At the r²SCAN level, LaRhBi (F4̄3m, #216) shows a cell volume V (12 atoms) of 322.6 Å³.
According to PBEsol, CaRuCuSi2 (I-4m2) has a cell volume V of 160.1 Å³ and a number of atoms in the cell of 10.
At the r²SCAN level, HfZr₂NiRu₂ (I4mm, #107) shows a cell volume V of 405.5 Å³, a number of atoms in the cell of 24 and a volume per atom of 16.90 Å³.
At the SevenNet-0 (machine-learned potential) level, ordered Sn₀.₂₅Si₀.₇₅ (Cm, #8) shows a cell volume V (16 atoms) of 374.1 Å³.
According to LDA, Cu₂InGaSe₄ (I4̄2m, #121) has a cell volume V (16 atoms) of 357.3 Å³.
According to r²SCAN, NaZnAs (P63/mmc) has a cell volume V (6 atoms) of 130.0 Å³.
According to r²SCAN, ScAlO₃ (R3c, #161) has a cell volume V (hexagonal axes, 30 atoms) of 292.7 Å³ and a volume per atom of 9.757 Å³.
According to PET-OMat-S (machine-learned potential), TiNb₂Mn₃ (P4/mmm, #123) has a cell volume V (6 atoms) of 84.39 Å³.